DFT results

Crystal  Space group  Functional  Result
Pt₁₄CuGe  Cmmm  r2SCAN  Pt 5d orbital occupancy per atom 8.9; normalized first moment of the occupied Pt 5d projected density of states about EF -3.32 eV; Cu 3d orbital occupancy per atom 9.7; normalized first moment of the occupied Cu 3d projected density of states about EF -2.34 eV; Ge 4s orbital occupancy per atom 1.5; normalized first moment of the occupied Ge 4s projected density of states about EF -9.42 eV
MgCuIn₂  Cmcm  r2SCAN  Cu 3d orbital occupancy per atom 9.7; normalized first moment of the occupied Cu 3d projected density of states about EF -3.59 eV; In 5s orbital occupancy per atom 1.2; normalized first moment of the occupied In 5s projected density of states about EF -5.94 eV; In 5p orbital occupancy per atom 2.6; normalized first moment of the occupied In 5p projected density of states about EF -3.42 eV
Tl₂CuRhF₆  Fm-3m  r2SCAN  Tl 6s orbital occupancy per atom 1.9; mean energy of the filled thallium 6s states measured from the valence band edge -3.84 eV; Tl 6p orbital occupancy per atom 0.4; mean energy of the filled thallium 6p states measured from the valence band edge -5.61 eV; Cu 3d orbital occupancy per atom 9.6; mean energy of the filled copper 3d states measured from the valence band edge -0.62 eV
CsAc(SeO₄)₂  P-3  r2SCAN  Se 4p orbital occupancy per atom 1.4; mean energy of the filled selenium 4p states measured from the valence band edge -4.88 eV; O 2p orbital occupancy per atom 4.8; mean energy of the filled oxygen 2p states measured from the valence band edge -1.76 eV
C17H13CuIN3S  P-1  r²SCAN+rVV10  C 2p orbital occupancy per atom 2.5; mean energy of the filled carbon 2p states measured from the valence band edge -6.19 eV; S 3p orbital occupancy per atom 4.4; mean energy of the filled sulfur 3p states measured from the valence band edge -3.06 eV; I 5p orbital occupancy per atom 5.6; mean energy of the filled iodine 5p states measured from the valence band edge -2.02 eV
Sr4Pt2Ga3  C2/m  r2SCAN  Pt 5d orbital occupancy per atom 9.2; normalized first moment of the occupied Pt 5d projected density of states about EF -3.42 eV; Ga 4s orbital occupancy per atom 1.5; normalized first moment of the occupied Ga 4s projected density of states about EF -6.15 eV; Ga 4p orbital occupancy per atom 2.6; normalized first moment of the occupied Ga 4p projected density of states about EF -2.37 eV
Ti2S3  C2/c  r2SCAN  Ti 3d orbital occupancy per atom 2.8; normalized first moment of the occupied Ti 3d projected density of states about EF -3.08 eV; S 3p orbital occupancy per atom 4.6; normalized first moment of the occupied S 3p projected density of states about EF -4.13 eV
Ag₃MnPd₃O₈  C2/m  r2SCAN  O 2p orbital occupancy per atom 4.9; normalized first moment of the occupied O 2p projected density of states about EF -4.77 eV